Calculated properties

At the MACE-MPA-0 (machine-learned potential) level, Ru6In5Sn in Cmmm (+2% biaxial strain in the (001) plane, other dimensions held) shows a strain-induced change in total energy of 13.10 meV per atom and an avg. in-plane stress (+ = tension) of 5.860 GPa.
At the r2SCAN meta-GGA level, Al6Ga12Rh in P-1 shows a per-atom electron population of the occupied Rh(4d) states of 8.5, a barycentre of the filled part of the Rh 4d band referenced to the Fermi energy of -3.62 eV, a per-atom electron population of the occupied Ga(4s) states of 1.1, a barycentre of the filled part of the Ga 4s band referenced to the Fermi energy of -5.92 eV, a per-atom electron population of the occupied Ga(4p) states of 1.9 and a barycentre of the filled part of the Ga 4p band referenced to the Fermi energy of -4.06 eV.
At the r2SCAN meta-GGA level, Sc2TiMnSi2 in P-4m2 shows a ρ × λ (worst axis) of 75.7 ×10⁻¹⁶ Ω m² and a transport spin polarization of -15 %.
According to r2SCAN meta-GGA, Ga2InSr3Ba3 in P-62m has a nearest-neighbour Sr–Ga distance of 3.23 Å and a nearest-neighbour Ba–In distance of 3.61 Å.
At the r2SCAN+rVV10 level, amorphous Al80Li20 oxide (remark: a learned potential made the glass) shows an average Al Born effective charge Z* of 2.67 e, an average Li Born effective charge Z* of 1.05 e and an average O Born effective charge Z* of -1.81 e.
According to r2SCAN meta-GGA, Pd3S in Cmcm has an electric field gradient Vzz at S of 3.94 ×10²¹ V/m², an asymmetry parameter of the electric field gradient at S of 0.82, a modulus of the sulfur nuclear quadrupole coupling e²Qq/h of 6.61 MHz and a highest S NQR frequency of 3.65 MHz.
At the r2SCAN meta-GGA level, Y2Pd3ZnGe4 in P-4m2 shows an interband part of Im ε(ω) at a photon energy of 3 eV of 12 and an interband part of Im ε(ω) at a photon energy of 5 eV of 7.9.
According to r2SCAN meta-GGA, B2 IrY has a nearest-neighbour Y–Ir distance of 2.96 Å.
At the r2SCAN meta-GGA level, CuLa2Si2 in C2/m shows a shear modulus of 42.9 GPa, a Young modulus of 103 GPa, a Poisson ratio (ν) of 0.20, a density of 5.73 g/cc, a K of 55.0 GPa and a universal anisotropic index of 0.55.
According to r2SCAN+rVV10, amorphous La88Al12 oxide (remark: a learned potential made the glass) has a harmonic phonon specific heat at 500 K of 0.389 J/(g K) and a harmonic phonon specific heat at 600 K of 0.397 J/(g K).
According to r2SCAN+rVV10, P4/nmm LaCuOS(102) on P21/m Bi2In4S9(001) has a work of separation per unit area of 1.05 J/m2, a minimum interfacial distance of 2.12 Å and a dipole potential step across the interface of -1.01 eV.
According to RPA@r2SCAN, NbWTiC3 in P3m1 has a formation energy from the elements of -0.51 eV per atom.
According to r2SCAN+U, MnCo3MgO8 in C2 (at 300 K) has a median heat-carrier MFP of 43 nm, a median group velocity of heat-carrying phonons of 4.9 km s⁻¹ and a median lifetime of heat-carrying phonons of 8.9 ps.
According to GGA-PBEsol, SnAl2O5 in Pnnm has a cell volume per atom of 12.6 Å3/atom.
At the r2SCAN meta-GGA level, La5Ge3C in P6_3/mcm shows a lanthanum 5d density of states at the Fermi energy per eV per lanthanum atom of 0.68, a lanthanum 4f density of states at the Fermi energy per eV per lanthanum atom of 0.12, a germanium 4s density of states at the Fermi energy per eV per germanium atom of 0.010, a germanium 4p density of states at the Fermi energy per eV per germanium atom of 1.13 and a carbon 2p density of states at the Fermi energy per eV per carbon atom of 0.85.
At the PET-MAD-S 1.6+D3(BJ) (machine-learned potential) level, AlPSiS in P3m1 shows a lowest optical phonon frequency at Γ (imaginary shown as negative) of 102.8 cm-1, a directionally averaged lattice thermal conductivity κL at 300 K of 43.45 W/(m K), a 300 K lattice thermal conductivity (LTC) transverse to the c axis of 62.98 W/(m K), a c-axis lattice thermal conductivity at 300 K of 4.410 W/(m K) and an isotropic average of the lattice thermal conductivity tensor at 300 K in the absence of isotopic disorder of 44.34 W/(m K).